Simulation summary

When Sc2InGaN4 (Ima2) is calculated with PBEsol, the unit cell volume is 441.2 Å³ and the number of atoms in the cell is 32.
We ran vdW-DF-cx on Sr2Ir2AlSi (P4mm, no. 99) and found that its unit cell volume is 136.5 Å³ and its number of formula units Z is 1.
We ran r²SCAN on SrIr4B4 (P42/n, no. 86) and found that its unit cell volume (Z = 2) is 234.4 Å³.
We ran rVV10 on Hf3Zr2SSe9 (P3m1, no. 156) and found that its unit cell volume is 383.5 Å³ and its number of atoms in the cell is 15.
When Tutton salt K2Zn(SeO4)2·6H2O is calculated with r²SCAN, the unit cell volume (Z = 2) is 685.1 Å³.
When Co3AuO6 (P63/mmc) is calculated with r2SCAN+U, the unit cell volume (Z = 2) is 228.8 Å³ and the volume per atom is 11.44 Å³.
We ran HSE06 on alpha-phosphorus sesquisulfide (Pnma, no. 62) (remark: it relaxed far from the starting structure) and found that its unit cell volume is 1842 Å³ and its number of formula units Z is 8.
When LaYGaZn (F-43m, no. 216) is calculated with LDA, the unit cell volume is 371.4 Å³ and the number of atoms in the cell is 16.
We ran r2SCAN+U on Fe7Ti5O18 (P1) and found that its unit cell volume (Z = 1) is 315.9 Å³.
We ran PBEsol on PtPdGeSi (Pmn21, no. 31) and found that its unit cell volume is 122.8 Å³ and its number of atoms in the cell is 8.
We ran r²SCAN on iron monosilicide (R-3m, no. 166) and found that its unit cell volume (hexagonal axes, 6 atoms) is 60.92 Å³.
When MgHg3Te4 (P-4m2, no. 115) is calculated with PBEsol, the unit cell volume is 273.8 Å³ and the number of formula units Z is 1.
We ran EAM (force field) on FeCoNi3 (R3m) and found that its unit cell volume (hexagonal axes, 15 atoms) is 166.1 Å³.
We ran r2SCAN+SOC on Ca4S3Se (P4/mmm, no. 123) and found that its unit cell volume is 190.9 Å³ and its number of formula units Z is 1.
When Ti2CN (P4/mmm, no. 123) is calculated with AM05, the unit cell volume (Z = 1) is 38.41 Å³.
When TaWPt2Te8 (P2/m, no. 10) is calculated with PET-MAD-S 1.6 (machine-learned potential), the unit cell volume is 329.4 Å³, the number of formula units Z is 1 and the volume per atom is 27.45 Å³.
When Mn21B6Sn2 (Fm-3m) is calculated with PBE, the unit cell volume is 1224 Å³ and the number of atoms in the cell is 116.
We ran r2SCAN+rVV10 on MnNb3Se8 (P-6m2, no. 187) and found that its unit cell volume is 263.6 Å³ and its number of formula units Z is 1.
We ran PBE on SbBO4 (I41/amd) and found that its unit cell volume is 225.4 Å³ and its number of atoms in the cell is 24.
When Ca3CCl (P3m1, no. 156) is calculated with r²SCAN, the unit cell volume (Z = 1) is 127.0 Å³ and the volume per atom is 25.41 Å³.
We ran PBEsol+SOC on Ba4Po3S (Pm-3m, no. 221) and found that its unit cell volume (8 atoms) is 332.7 Å³.
We ran r²SCAN on NaCu3Ru4O12 (Im-3, no. 204) and found that its unit cell volume is 402.0 Å³ and its number of formula units Z is 2.
When V2O3(SO4)2 (P21/c, no. 14) is calculated with r²SCAN, the unit cell volume is 819.0 Å³ and the number of atoms in the cell is 60.
When NaBeN (P4/nmm, no. 129) is calculated with r²SCAN, the unit cell volume is 56.82 Å³ and the number of atoms in the cell is 6.